First-principles data

| Compound | Space group | Case | Theory | Remark | Result |
|---|---|---|---|---|---|
| Sr3Sc2O6 | I4/mmm | Cl on the O site, Wyckoff 4e, x = 0, y = 0, z = 0.3 | r²SCAN with HSE06 band edges | further charges may be stable | ε(+/0) − E_v 3.14 eV; E_c − ε(+/0) 0.90 eV |
| Hg2SnGeAsP3 | P1 | - | r2SCAN meta-GGA | - | D_calc 6.408 g cm⁻³; average nearest-neighbour interatomic distance 2.433 angstrom; lattice parameter a 5.866 angstrom; b lattice parameter 5.891 angstrom; c-axis lattice parameter 7.038 angstrom; average distance between As and its 4 nearest neighbours 2.594 angstrom |
| PuTa2O7 | C2/m | - | r²SCAN+U | - | net spin moment 0.40 μB per atom |
| Cs3Ce2ZrS6 | C2/m | - | r²SCAN+rVV10 | - | maximum ρλ over the transport axes 66.3 ×10⁻¹⁶ Ω m² |
| In2AlP2N | Cm | - | r2SCAN meta-GGA | - | E_f -0.43 eV atom⁻¹ |
| Cr2VO5 | I41/amd | - | r²SCAN+U | - | electron effective mass 1.50 m_0 |
| lithium formate monohydrate (CH3LiO3) | - | - | r²SCAN+rVV10 | - | E above hull 68 meV/atom; cohesive energy per atom 4.41 eV atom⁻¹; D_calc 1.59 g cm⁻³ |
| HfIrCoAl | I-4m2 | - | PBEsol+DMFT | - | maximum long-time d-shell magnetic moment in the paramagnetic phase 0.711 μB; max. instantaneous d moment 1.515 μB; quasiparticle mass enhancement 2.288 |
| BaCaAu4 | P6/mmm | - | r2SCAN meta-GGA | - | partial DOS of Ba 5d states at E_F per eV and Ba atom 0.37; partial DOS of Ca 3d states at E_F per eV and Ca atom 0.20; partial DOS of Au 5d states at E_F per eV and Au atom 0.037 |
| LaIrO5 | P-1 | - | r2SCAN meta-GGA | - | D_calc 6.62 g cm⁻³; energy relative to competing phases 147 meV/atom; cohesive energy per atom 5.26 eV atom⁻¹; DOS(E_F) 0.15 per eV per atom |
| TaRu2Al5 | I4/mmm | P = 6 GPa | r2SCAN meta-GGA | - | volume per atom 14.3 A^3/atom |
| RaLaAuS3 | Cmcm | - | r²SCAN+rVV10, without spin-orbit coupling, averaged at 300 K, over all directions | - | average effective mass of holes 0.96 m_0 |
| BaMn(SeO4)2 | R-3 | for T = 300 K | r²SCAN+U | - | frequency at 50% cumulative lattice thermal conductivity 51 cm⁻¹; frequency at 90% cumulative lattice thermal conductivity 154 cm⁻¹ |
| ScTlS2 | R-3m | - | r2SCAN meta-GGA | doubtful: two programs disagree under PBEsol | electron effective mass 0.82 m_0 |
| Sc2Pt3AuSi4 | P-4m2 | - | r2SCAN meta-GGA | - | partial DOS of Sc 3d states at E_F per eV and Sc atom 0.66; partial DOS of Pt 5d states at E_F per eV and Pt atom 0.19; partial DOS of Au 5d states at E_F per eV and Au atom 0.13; partial DOS of Si 3p states at E_F per eV and Si atom 0.25 |
| VRh3Ga2 | P4/mmm | - | r2SCAN meta-GGA | - | partial DOS of V 3d states at E_F per eV and V atom 0.91; partial DOS of Rh 4d states at E_F per eV and Rh atom 0.30; partial DOS of Ga 4s states at E_F per eV and Ga atom 0.017; partial DOS of Ga 4p states at E_F per eV and Ga atom 0.086 |